DFT results

When monoclinic Ba2Ni2Sn2N (C2/m) is calculated with r2SCAN, the 11 component of the elastic stiffness tensor in Voigt notation is 53.9 GPa, the 12 component of the elastic stiffness tensor in Voigt notation is 36.5 GPa, the 13 component of the elastic stiffness tensor in Voigt notation is 28.2 GPa, the 22 component of the elastic stiffness tensor in Voigt notation is 95.4 GPa, the 23 component of the elastic stiffness tensor in Voigt notation is 41.1 GPa and the 33 component of the elastic stiffness tensor in Voigt notation is 89.3 GPa.

We ran r2SCAN on Cu2OSe (Cmcm) and found that its 11 component of the elastic stiffness tensor in Voigt notation is 174 GPa, its 12 component of the elastic stiffness tensor in Voigt notation is 97.5 GPa, its 13 component of the elastic stiffness tensor in Voigt notation is 67.9 GPa, its 22 component of the elastic stiffness tensor in Voigt notation is 165 GPa, its 23 component of the elastic stiffness tensor in Voigt notation is 70.3 GPa and its 33 component of the elastic stiffness tensor in Voigt notation is 106 GPa.

When orthorhombic SrCu2GeSe4 (Ama2) is calculated with r2SCAN, the 44 component of the elastic stiffness tensor in Voigt notation is 19.9 GPa, the 55 component of the elastic stiffness tensor in Voigt notation is 26.5 GPa and the 66 component of the elastic stiffness tensor in Voigt notation is 22.1 GPa.

We ran r2SCAN on tetragonal Mg5PdZn4 (P4/mmm) and found that its 11 component of the elastic stiffness tensor in Voigt notation is 78.3 GPa, its 12 component of the elastic stiffness tensor in Voigt notation is 58.3 GPa, its 13 component of the elastic stiffness tensor in Voigt notation is 58.3 GPa, its 33 component of the elastic stiffness tensor in Voigt notation is 70.9 GPa, its 44 component of the elastic stiffness tensor in Voigt notation is 57.4 GPa and its 66 component of the elastic stiffness tensor in Voigt notation is 57.5 GPa.

When Ca2Ni2Ga (C2/c) is calculated with r2SCAN, the 11 component of the elastic stiffness tensor in Voigt notation is 107 GPa, the 12 component of the elastic stiffness tensor in Voigt notation is 42.0 GPa, the 13 component of the elastic stiffness tensor in Voigt notation is 54.3 GPa, the 22 component of the elastic stiffness tensor in Voigt notation is 97.8 GPa, the 23 component of the elastic stiffness tensor in Voigt notation is 44.2 GPa and the 33 component of the elastic stiffness tensor in Voigt notation is 112 GPa.

When hexagonal Ta2AuAl3 (P6_3/mmc) is calculated with r2SCAN, the 11 component of the elastic stiffness tensor in Voigt notation is 318 GPa, the 12 component of the elastic stiffness tensor in Voigt notation is 94.3 GPa, the 13 component of the elastic stiffness tensor in Voigt notation is 105 GPa, the 33 component of the elastic stiffness tensor in Voigt notation is 371 GPa and the 44 component of the elastic stiffness tensor in Voigt notation is 106 GPa.

When tetragonal Ti6FeRu (I4/mmm) is calculated with r2SCAN, the 11 component of the elastic stiffness tensor in Voigt notation is 216 GPa, the 12 component of the elastic stiffness tensor in Voigt notation is 125 GPa, the 13 component of the elastic stiffness tensor in Voigt notation is 90.6 GPa, the 33 component of the elastic stiffness tensor in Voigt notation is 210 GPa, the 44 component of the elastic stiffness tensor in Voigt notation is 69.1 GPa and the 66 component of the elastic stiffness tensor in Voigt notation is 94.7 GPa.

We ran r2SCAN on orthorhombic Ca2AgSi3 (Fddd) and found that its 11 component of the elastic stiffness tensor in Voigt notation is 187 GPa, its 12 component of the elastic stiffness tensor in Voigt notation is 50.3 GPa, its 13 component of the elastic stiffness tensor in Voigt notation is 23.0 GPa, its 22 component of the elastic stiffness tensor in Voigt notation is 188 GPa, its 23 component of the elastic stiffness tensor in Voigt notation is 22.4 GPa and its 33 component of the elastic stiffness tensor in Voigt notation is 91.0 GPa.

We ran r2SCAN on monoclinic Ag3AlF6 (P2_1/c) and found that its 46 component of the elastic stiffness tensor in Voigt notation is -4.8 GPa.

When BaCaPt2Ga4 (Amm2) is calculated with r2SCAN, the 11 component of the elastic stiffness tensor in Voigt notation is 99.0 GPa, the 12 component of the elastic stiffness tensor in Voigt notation is 68.9 GPa, the 13 component of the elastic stiffness tensor in Voigt notation is 41.5 GPa, the 22 component of the elastic stiffness tensor in Voigt notation is 132 GPa, the 23 component of the elastic stiffness tensor in Voigt notation is 39.8 GPa and the 33 component of the elastic stiffness tensor in Voigt notation is 69.0 GPa.

When tetragonal ScPd6Te (P4/mmm) is calculated with r2SCAN, the 11 component of the elastic stiffness tensor in Voigt notation is 209 GPa, the 12 component of the elastic stiffness tensor in Voigt notation is 126 GPa, the 13 component of the elastic stiffness tensor in Voigt notation is 121 GPa, the 33 component of the elastic stiffness tensor in Voigt notation is 195 GPa, the 44 component of the elastic stiffness tensor in Voigt notation is 52.4 GPa and the 66 component of the elastic stiffness tensor in Voigt notation is 68.2 GPa.

When monoclinic LaNb7O12 (P2_1/c) is calculated with r2SCAN, the 46 component of the elastic stiffness tensor in Voigt notation is 3.8 GPa.

We ran r2SCAN on monoclinic Sc2Nb3C4 (C2/m) and found that its 44 component of the elastic stiffness tensor in Voigt notation is 126 GPa, its 55 component of the elastic stiffness tensor in Voigt notation is 126 GPa, its 66 component of the elastic stiffness tensor in Voigt notation is 155 GPa, its 15 component of the elastic stiffness tensor in Voigt notation is -3.5 GPa, its 25 component of the elastic stiffness tensor in Voigt notation is -7.8 GPa and its 35 component of the elastic stiffness tensor in Voigt notation is 12.8 GPa.

We ran r²SCAN+U on MnVO3-I and found that its 45 component of the elastic stiffness tensor in Voigt notation is 1.1 GPa, its 46 component of the elastic stiffness tensor in Voigt notation is 7.2 GPa and its 56 component of the elastic stiffness tensor in Voigt notation is 9.5 GPa.

We ran r2SCAN on RuOF2 (P21/c) and found that its 46 component of the elastic stiffness tensor in Voigt notation is 5.5 GPa.

When orthorhombic LuNiGa2 (Cmcm) is calculated with r2SCAN, the 44 component of the elastic stiffness tensor in Voigt notation is 73.6 GPa, the 55 component of the elastic stiffness tensor in Voigt notation is 109 GPa and the 66 component of the elastic stiffness tensor in Voigt notation is 53.0 GPa.

When monoclinic MnPd4Au (C2/m) is calculated with r2SCAN, the 44 component of the elastic stiffness tensor in Voigt notation is 46.8 GPa, the 55 component of the elastic stiffness tensor in Voigt notation is 47.2 GPa, the 66 component of the elastic stiffness tensor in Voigt notation is 58.9 GPa, the 15 component of the elastic stiffness tensor in Voigt notation is 21.3 GPa, the 25 component of the elastic stiffness tensor in Voigt notation is -25.7 GPa and the 35 component of the elastic stiffness tensor in Voigt notation is -1.1 GPa.

When monoclinic YMg3Ni (P2_1/m) is calculated with r2SCAN, the 11 component of the elastic stiffness tensor in Voigt notation is 90.9 GPa, the 12 component of the elastic stiffness tensor in Voigt notation is 28.8 GPa, the 13 component of the elastic stiffness tensor in Voigt notation is 36.0 GPa, the 22 component of the elastic stiffness tensor in Voigt notation is 101 GPa, the 23 component of the elastic stiffness tensor in Voigt notation is 22.5 GPa and the 33 component of the elastic stiffness tensor in Voigt notation is 108 GPa.

We ran r²SCAN+rVV10 on C8H8Br2 (P21/c) and found that its 11 component of the elastic stiffness tensor in Voigt notation is 21.2 GPa, its 12 component of the elastic stiffness tensor in Voigt notation is 7.9 GPa, its 13 component of the elastic stiffness tensor in Voigt notation is 6.4 GPa, its 22 component of the elastic stiffness tensor in Voigt notation is 17.8 GPa, its 23 component of the elastic stiffness tensor in Voigt notation is 12.4 GPa and its 33 component of the elastic stiffness tensor in Voigt notation is 17.9 GPa.

When rhombohedral Ca3Cu2Zn7 (R-3m) is calculated with r2SCAN, the 11 component of the elastic stiffness tensor in Voigt notation is 104 GPa, the 12 component of the elastic stiffness tensor in Voigt notation is 47.5 GPa, the 13 component of the elastic stiffness tensor in Voigt notation is 41.0 GPa, the 33 component of the elastic stiffness tensor in Voigt notation is 127 GPa, the 44 component of the elastic stiffness tensor in Voigt notation is 32.3 GPa and the 14 component of the elastic stiffness tensor in Voigt notation is -1.6 GPa.

We ran r2SCAN on bcc Be and found that its 11 component of the elastic stiffness tensor in Voigt notation is 162 GPa, its 12 component of the elastic stiffness tensor in Voigt notation is 119 GPa and its 44 component of the elastic stiffness tensor in Voigt notation is 200 GPa.

When orthorhombic Cr2Ni3Pt3 (Pmmm) is calculated with r2SCAN, the 44 component of the elastic stiffness tensor in Voigt notation is 118 GPa, the 55 component of the elastic stiffness tensor in Voigt notation is 132 GPa and the 66 component of the elastic stiffness tensor in Voigt notation is 121 GPa.

When orthorhombic Ta14WIr (Cmmm) is calculated with r2SCAN, the 44 component of the elastic stiffness tensor in Voigt notation is 71.7 GPa, the 55 component of the elastic stiffness tensor in Voigt notation is 78.4 GPa and the 66 component of the elastic stiffness tensor in Voigt notation is 65.6 GPa.

When monoclinic W2MoAl8 (C2/m) is calculated with r2SCAN, the 44 component of the elastic stiffness tensor in Voigt notation is 139 GPa, the 55 component of the elastic stiffness tensor in Voigt notation is 123 GPa, the 66 component of the elastic stiffness tensor in Voigt notation is 140 GPa, the 15 component of the elastic stiffness tensor in Voigt notation is 5.1 GPa, the 25 component of the elastic stiffness tensor in Voigt notation is -16.4 GPa and the 35 component of the elastic stiffness tensor in Voigt notation is -10.7 GPa.

When rhombohedral Mg2CoWO6 (R3) is calculated with r²SCAN+U, the 15 component of the elastic stiffness tensor in Voigt notation is 0.2 GPa.

We ran r2SCAN on tetragonal Ag2AlBSe4 (I-4) and found that its 16 component of the elastic stiffness tensor in Voigt notation is 0.3 GPa.

When triclinic C11H10CdN2O5 (P-1) is calculated with r²SCAN+rVV10, the 11 component of the elastic stiffness tensor in Voigt notation is 26.7 GPa, the 12 component of the elastic stiffness tensor in Voigt notation is 14.5 GPa, the 13 component of the elastic stiffness tensor in Voigt notation is 17.6 GPa, the 22 component of the elastic stiffness tensor in Voigt notation is 23.2 GPa, the 23 component of the elastic stiffness tensor in Voigt notation is 17.0 GPa and the 33 component of the elastic stiffness tensor in Voigt notation is 55.1 GPa.

When Ta5Co (C2/m) is calculated with r2SCAN, the 46 component of the elastic stiffness tensor in Voigt notation is 6.0 GPa.

When monoclinic CrP3O9 (Cc) is calculated with r²SCAN+U, the 44 component of the elastic stiffness tensor in Voigt notation is 51.4 GPa, the 55 component of the elastic stiffness tensor in Voigt notation is 57.9 GPa, the 66 component of the elastic stiffness tensor in Voigt notation is 70.0 GPa, the 15 component of the elastic stiffness tensor in Voigt notation is -18.3 GPa, the 25 component of the elastic stiffness tensor in Voigt notation is 1.3 GPa and the 35 component of the elastic stiffness tensor in Voigt notation is 1.0 GPa.

We ran r2SCAN on KHS2O7 (P21/c) and found that its 46 component of the elastic stiffness tensor in Voigt notation is 0.8 GPa.

We ran r2SCAN on orthorhombic Pd5Bi (Cmmm) and found that its 44 component of the elastic stiffness tensor in Voigt notation is 66.1 GPa, its 55 component of the elastic stiffness tensor in Voigt notation is 40.2 GPa and its 66 component of the elastic stiffness tensor in Voigt notation is 56.2 GPa.

When Th3SnN3 (C2/m) is calculated with r2SCAN, the 44 component of the elastic stiffness tensor in Voigt notation is 52.8 GPa, the 55 component of the elastic stiffness tensor in Voigt notation is 54.8 GPa, the 66 component of the elastic stiffness tensor in Voigt notation is 45.9 GPa, the 15 component of the elastic stiffness tensor in Voigt notation is 7.7 GPa, the 25 component of the elastic stiffness tensor in Voigt notation is -1.1 GPa and the 35 component of the elastic stiffness tensor in Voigt notation is -6.9 GPa.